Within SevenNet-l3i5 (machine-learned potential), Hf1 Se4 V1 in Pc is found to have a volume of the conventional unit cell of 267.0 Å³, a number of formula units Z of 2 and a volume per atom of 22.25 Å³.
TiZrO4 in I-4m2 was studied in SevenNet-0 (machine-learned potential), where its volume of the conventional unit cell equals 160.4 Å³, its number of atoms in the cell equals 12 and its volume per atom equals 13.36 Å³.